## MnCaSe2 in R-3m
r2SCAN meta-GGA results
elastic constant C11: 105 GPa
elastic constant C12: 40.4 GPa
elastic constant C13: 37.8 GPa
elastic constant C33: 104 GPa
elastic constant C44: 36.3 GPa
elastic constant C14: 0.6 GPa

## PuTlRb2Cl6 in P2_1/c
r2SCAN+U results
magnetic polarization J: 0.17 T

## VLiCs2S4 in Fddd, at 300 kelvin
r2SCAN+rVV10 results
κL: 0.57 W m-1 K-1
lattice thermal conductivity κl in the absence of isotopic disorder: 0.58 W m-1 K-1
lattice contribution to the thermal conductivity with 100 nm grains: 0.50 W m-1 K-1
lattice component of thermal diffusivity: 0.46 mm²/s
ρc_v: 1.23 MJ/(m³ K)
anharmonic linewidth/frequency (heat-capacity-weighted, %): 4.5

## La2Ni3PtAs4 in P-4m2
r2SCAN meta-GGA results
density of states at the Fermi level with spin-orbit coupling: 0.40 per eV per atom

## PbSi3 in P-4m2
r2SCAN+rVV10 results
magnetic moment: 0.0 μ_B/atom

## CuYSbO in P4/nmm
r2SCAN meta-GGA results
g(EF): 0.19 per eV per atom

## amorphous HfSiO4, Lu on Hf's site, mean over sites
HSE06 hybrid DFT results
remark: this method failed its lab check; a learned potential made the glass; the carrier often lies away from the defect
(0/-1) level relative to the valence band maximum: 1.15 eV
(0/-1) level's depth below the conduction band minimum: 4.79 eV

## Ca5SeS4 in C2/m
HSE06 hybrid DFT results
high-frequency dielectric constant ε∞: 4.54
refraction index: 2.13
double refraction: 0.004
reflectance in the transparent region below the gap: 0.131
high-frequency polarizability α∞: 30.6 Å³ per formula unit

## BiZnBa2As in P2_1/m
r2SCAN+rVV10 results
average self-force constant of Ba: 57 N/m
average self-force constant of Zn: 81 N/m
average self-force constant of Bi: 63 N/m
average self-force constant of As: 101 N/m

## BiYO4 in P2/c
r2SCAN with spin–orbit coupling results
remark: The undoped crystal's own electrons and holes change the coefficient by 10 μV/K or more up to 10¹⁸ per cm³ at 900 K, and the second set's often at heavier doping and lower temperature too. Those values hang on the gap, and on giving electrons and holes the same relaxation time. r2SCAN usually makes a gap too narrow. HSE06 gives these bands a gap of 2.20 eV
intrinsic Seebeck coefficient along the direction of highest electrical conductivity at 900 K: -587 uV/K
Seebeck coefficient α without doping (second most conductive axis, T = 900 K): -529 uV/K
intrinsic thermopower along the third most conductive direction at 900 K: -664 uV/K

## GaMnNbC in P-6m2
PBEsol+DMFT results
largest screened d-shell local moment in the paramagnetic phase: 0.724 μB
highest instantaneous on-site magnetic moment of the d electrons: 2.051 μB
quasi-particle mass in units of the bare band mass: 1.784

## scheelite LuLiF4
r2SCAN0 results
high-frequency dielectric constant ε∞: 2.16
min. optical phonon freq. (Γ point): 132 cm^-1
highest zone-centre vibrational frequency including the LO shift: 597 cm^-1